Calculated properties

crystal & symmetry & case & method & result & experiment \\
\hline
LaI3 & Cmcm & - & r2SCAN+rVV10 & CV at 50 K 62.0 J/(mol K); CV at 100 K 86.8 J/(mol K); CV at 200 K 96.4 J/(mol K); CV at 298 K 98.0 J/(mol K); CV at 600 K 99.2 J/(mol K); CV at 1000 K 99.6 J/(mol K) & heat capacity = 99.17 J/(mol K) (298 K) \\
tetragonal Ni4RhAl5 intermetallic & P4/mmm, no. 123 & - & r2SCAN meta-GGA & energy above hull (E_hull) 11 meV/atom; cohesive energy of the solid 4.96 eV per atom; N(EF) 0.37 per eV per atom; Sommerfeld constant without mass enhancement 8.8 mJ/(mol K²); ρ_calc 6.51 g/cm³ & - \\
cubic MoZn12 intermetallic & Im-3, no. 204 & - & PBEsol+DMFT & Sommerfeld parameter γ 8.35 mJ/(mol K²) & - \\
trigonal potassium rhenium fluoride (K2ReF6) & P-3m1, no. 164 & - & r2SCAN meta-GGA & vibrational contribution to the entropy at 50 K 34.2 J/(mol K); vibrational contribution to the entropy at 100 K 98.1 J/(mol K); vibrational contribution to the entropy at 200 K 200.7 J/(mol K); vibrational contribution to the entropy at 298 K 274.5 J/(mol K); vibrational contribution to the entropy at 600 K 418.5 J/(mol K); vibrational contribution to the entropy at 1000 K 530.1 J/(mol K) & - \\
monoclinic Pd3Au4Zn2 intermetallic & C2/m, no. 12 & - & r2SCAN meta-GGA & energy above hull (E_hull) 97 meV/atom; cohesive energy of the solid 3.44 eV per atom; N(EF) 0.30 per eV per atom; Sommerfeld constant without mass enhancement 6.39 mJ/(mol K²); ρ_calc 13.96 g/cm³; E_form (SOC) -0.225 eV per atom & - \\
orthorhombic francium chromium vanadium fluoride (FrCrVF6) & Imma, no. 74 & - & r2SCAN+U & energy above hull (E_hull) 0.0 meV/atom; N(EF) 0.16 per eV per atom; Sommerfeld constant without mass enhancement 3.33 mJ/(mol K²); ρ_calc 5.07 g/cm³; E_form (SOC) -3.099 eV per atom & - \\
Ti2CrIr2NiAl2 & P-4m2 & on the lattice of Ti2CrIr2NiGa2 & PBEsol+DMFT & Sommerfeld parameter γ 29.712 mJ/(mol K²) & - \\
rhombohedral BaAgB9O15 & R3c, no. 161 & - & r2SCAN meta-GGA & vibrational contribution to the entropy at 50 K 47 J/(mol K); vibrational contribution to the entropy at 100 K 122 J/(mol K); vibrational contribution to the entropy at 200 K 255 J/(mol K); vibrational contribution to the entropy at 298 K 372 J/(mol K); vibrational contribution to the entropy at 600 K 668 J/(mol K); vibrational contribution to the entropy at 1000 K 952 J/(mol K) & - \\
tetragonal Mo3In intermetallic & P4/mmm, no. 123 & - & PBEsol+DMFT & Sommerfeld parameter γ 7.336 mJ/(mol K²) & - \\
monoclinic C8H4O4Sn & C2, no. 5 & - & r2SCAN+rVV10 & CV at 50 K 48 J/(mol K); CV at 100 K 90 J/(mol K); CV at 200 K 143 J/(mol K); CV at 298 K 189 J/(mol K); CV at 600 K 291 J/(mol K); CV at 1000 K 352 J/(mol K) & - \\
orthorhombic calcium cadmium titanium oxide (CaCdTi4O8) & Amm2, no. 38 & - & PBEsol+DMFT & Sommerfeld parameter γ 23.45 mJ/(mol K²) & - \\
tetragonal TiTa3Mn4 intermetallic & P4/mmm, no. 123 & - & r2SCAN meta-GGA & energy above hull (E_hull) 13 meV/atom; cohesive energy of the solid 5.30 eV per atom; N(EF) 0.54 per eV per atom; Sommerfeld constant without mass enhancement 10.16 mJ/(mol K²); ρ_calc 12.13 g/cm³; E_form (SOC) -0.131 eV per atom & - \\
CaMoF6 & R-3 & - & r2SCAN+U & CV at 50 K 47.2 J/(mol K); CV at 100 K 96.8 J/(mol K); CV at 200 K 148.8 J/(mol K); CV at 298 K 171.2 J/(mol K); CV at 600 K 191.2 J/(mol K); CV at 1000 K 196.8 J/(mol K) & - \\
YSn & Pnma & - & r2SCAN meta-GGA & energy above hull (E_hull) 13 meV/atom; cohesive energy of the solid 4.53 eV per atom; N(EF) 0.44 per eV per atom; Sommerfeld constant without mass enhancement 2.08 mJ/(mol K²); ρ_calc 6.26 g/cm³; E_form (SOC) -0.841 eV per atom & - \\
rhombohedral PtNi intermetallic & R-3m, no. 166 & - & PBEsol+DMFT & Sommerfeld parameter γ 24.22 mJ/(mol K²) & Pt0.5Ni0.5 (alloy, disordered fcc, Fm-3m): Sommerfeld coefficient = 12.81 mJ/(mol K²) (polycrystal, disordered, low-temperature specific heat) \\
half-Heusler ZrIrAs & F-43m, no. 216 & - & r2SCAN, harmonic & ratio of upper to lower edge energy of the lowest-energy phonon gap with the r2SCAN meta-GGA (taken as 1 if gapless) 1.09; zero-point vibrational energy (ZPVE) from the r2SCAN meta-GGA 31.3 meV/atom; r2SCAN vibrational entropy at 298 K 97.8 J/(mol K) & - \\